Simulation summary

DFT (r2SCAN) gives FrF$_{4}$ in P2$_{1}$/c, No. 14 an energy above hull of 9 meV/atom, a density of 4.61 g/cm³ and a formation energy with spin-orbit coupling of -1.221 eV/atom.
r2SCAN+U predicts that CoNiLi$_{2}$F$_{6}$ in R3, No. 146 has a field gradient Vzz (Ni) of -0.093 ×10²¹ V/m², a field gradient's asymmetry (Ni) of 0.00, a quadrupole coupling size (Ni) of 0.364 MHz, a highest NQR line (Ni) of 0.182 MHz, a field gradient Vzz (Co) of 9.32 ×10²¹ V/m² and a field gradient's asymmetry (Co) of 0.00.
MACE-MPA-0 (machine-learned potential) predicts that Ni$_{5}$PdB$_{2}$ in Immm, No. 71 has a volume of 10.5 Å³/atom.
r2SCAN+U predicts that PaCo$_{2}$CsO$_{6}$ in Cmcm, No. 63 has an electron density of states mass of 10 m_e, an effective density of conduction states at 300 K of 8e+20 per cm³, a distance to the next conduction band of its spin of 0.00 eV, a hole mass of 2.2 m_e, a hole density of states mass of 4.3 m_e and an effective density of valence states at 300 K of 2.2e+20 per cm³.
DFT (r2SCAN) predicts that Ti2NbAl5 in I4/mmm (+4.5% shear strain between [100] and [001]) has a density of states within about 0.2 eV of the Fermi level of 0.574 states/eV per atom, an energy relative to the unstrained cell of 11.67 meV/atom and a shear stress of 5.213 GPa.
DFT (PBEsol) gives Au$_{2}$AgK$_{2}$ in Immm, No. 71 (wavelength: 633, thickness: 10) a yellowness b* of -1, a chroma C* of 7, a share of sunlight that a flat surface absorbs of 48 %, a transmittance of daylight through a film 10 nm thick of 52 %, a width of the hyperbolic range of photon energy of 1.51 eV and a contrast of the reflectance between polarisations at 633 nm of 61 points.
r2SCAN+rVV10 predicts that diphosphorus triselenide (P$_{2}$Se$_{3}$) in P2$_{1}$/c, No. 14 has an energy above hull of 0.0 meV/atom, a cohesive energy of 3.11 eV/atom and a density of 3.93 g/cm³.
r2SCAN+rVV10 predicts that Pnma Ni2Si(001) on Fd-3m MgCu2(100) has a work of separation of 3.42 J/m², a shortest distance across of 2.34 Å and a contact potential of 0.493 eV.
DFT (LDA) predicts that Ca2BN2I in R-3m has a computed smallest direct gap of 2.860 eV.
r2SCAN+rVV10 gives BiSnSr$_{2}$N in P4/mmm, No. 123 an electrons per atom (filled shells, Sn 5s) of 1.6, a band centre from the Fermi level (filled shells, Sn 5s) of -6.75 eV, an electrons per atom (filled shells, Sn 5p) of 2.2, a band centre from the Fermi level (filled shells, Sn 5p) of -2.68 eV, an electrons per atom (filled shells, Bi 6s) of 1.8 and a band centre from the Fermi level (filled shells, Bi 6s) of -10.76 eV.
hybrid DFT (HSE06) gives ErDyGeCl$_{2}$ in P3m1, No. 156 (remark: 4f levels left out) a computed layer band gap of 0.47 eV.
hybrid DFT (HSE06) predicts that ordered Mg$_{0.5}$Cd$_{0.25}$Zn$_{0.25}$Te in Cm, No. 8 (uniaxial [001] strain of -0.5%) has a volume of 32.8 Å³/atom.